compound	symmetry	functional	result
ScAlN2	C2/m	PET-OMat-S+D3(BJ) (machine-learned potential)	cell volume V 183.7 Å³; number of formula units Z 4
Ga3AlAsP3	R3m	r²SCAN	cell volume V (hexagonal axes, 24 atoms) 507.1 Å³
Tl4S5Te	I4/m	GGA-PBEsol	cell volume V 481.5 Å³; number of formula units Z 2
ScGa2N3	I-4m2	GGA-PBEsol	cell volume V 147.6 Å³; number of atoms in the cell 12
ordered Sn0.25Ge0.5Si0.25	Pmm2	SevenNet-l3i5 (machine-learned potential)	cell volume V (4 atoms) 101.7 Å³; volume per atom 25.43 Å³
CoFe14Mn	Cmmm	GGA-PBEsol	cell volume V (Z = 2) 346.5 Å³; volume per atom 10.83 Å³
fcc YH2	-	rev-vdW-DF2	cell volume V 140.4 Å³; number of atoms in the cell 12
Heusler InAu2Lu	-	GGA-PBE	cell volume V 333.2 Å³; number of formula units Z 4